Simulation summary

SrCu4TiO(PO4)4 [P42_12, No. 90] by r²SCAN -> distance to the next valence band of its spin 0.00 eV
WSi2 on AlSb(110) by r2SCAN with HSE06 band edges (remark: this method failed a lab check: a barrier's change between two contacts on one III–V crystal; this method failed a lab check: a barrier's change between two nitrides or other such compounds on Si or Ge) -> electron barrier 0.812 eV, hole barrier 0.759 eV
Pd5Sb2Se2 [C2/m, No. 12] by r²SCAN -> interband ε2 (3 eV) 8.2, interband ε2 (5 eV) 5.4
ScGeSe3 [Cmc2_1, No. 36] by r2SCAN with spin–orbit coupling (remark: The undoped crystal's own electrons and holes change the coefficient by 10 μV/K or more up to 10²¹ per cm³ at 300 K, up to 10²¹ at 600 K and up to 10²¹ at 900 K, and the second set's often at heavier doping and lower temperature too. Those values, of which some even have their sign reversed, hang on the overlap, and on giving electrons and holes the same relaxation time. r2SCAN can close a real gap. HSE06 gives these bands no gap) -> undoped conductivity over relaxation time (300 K) 110 ×10¹⁸ per Ω m s, undoped conductivity over relaxation time (600 K) 110 ×10¹⁸ per Ω m s, undoped conductivity over relaxation time (900 K) 110 ×10¹⁸ per Ω m s
PtInSi [P4/nmm, No. 129] by r²SCAN -> energy of formation -0.53 eV/atom
Sc9Sn3C2 [P-3m1] by r²SCAN -> resistivity times mean free path along worst axis 40.8 ×10⁻¹⁶ Ω m², spin polarisation of current -14 %
YNi4In [F-43m, No. 216] by r²SCAN -> electron phonon coupling lambda 0.21, three lowest branches share of lambda 21 %, superconducting temperature 0.00 K, superconducting temperature anisotropic 0.00 K, Sommerfeld coefficient with phonon enhancement 12 mJ/(K² mol of formula units), states of both spins at Fermi level 0.68 per eV per atom
Fe3Ge [Pmmn, No. 59] by r²SCAN -> resistivity times mean free path along worst axis 13.4 ×10⁻¹⁶ Ω m², spin polarisation of current 76 %
Rb4PoO [Cmcm] by r2SCAN+rVV10 shifted to the HSE06 gap -> refractive index at long wavelengths 1.96, electronic permittivity 3.85, refractive index at 589 nm 2.12, birefringence at long wavelengths 0.069, birefringence at 589 nm 0.101, onset of direct absorption at 1 per μm 2.02 eV
C2/m As2Te3(001) on I41/amd TiO2(112) by r2SCAN+rVV10 -> work of separation 0.24 J/m², shortest distance across 2.89 Å, interface dipole -0.62 eV
gamma-LiIO3(110), LiO termination above Li by r²SCAN -> surface energy 0.41 J/m2
MgS2O7 [P-1, No. 2], carbon on the oxygen site (C_O), 2i site at (0.22, 0.52, 0.86) by r2SCAN with HSE06 band edges -> transition level above valence band (-1/-2) 6.37 eV, transition level below conduction band (-1/-2) 1.49 eV
YBiO4 [P2/c, No. 13] by r²SCAN -> calculated least direct gap with spin-orbit coupling 1.27 eV
UPdSb [P6_3/mmc, No. 194] by r²SCAN -> mean Bader charge (U) 1.54 e, mean Bader charge (Pd) -0.82 e, mean Bader charge (Sb) -0.72 e
Ag2Al7 [P-31m, No. 162] by r²SCAN -> calculated band gap 0.00 eV
YInOSe2 [P4/nmm, No. 129] by HSE06 (remark: without LO-TO splitting) -> top optical phonon 494 cm-1